Calculated properties

Ti2TaMo2 [I4/mmm] by r2SCAN+rVV10 → conventional cell volume (10 atoms) 164.1 Å³
Cs3BiSe3 (cesium bismuth selenide) [P213, cubic] by r2SCAN+rVV10 → unit cell volume (28 atoms) 1170 Å³
Nb3SBr6Cl [Cm, monoclinic] by r2SCAN+rVV10 → cell volume (22 atoms) 545.8 Å³
V3O7 [Pmma] by DFT-r2SCAN → unit cell volume (20 atoms) 246.2 Å³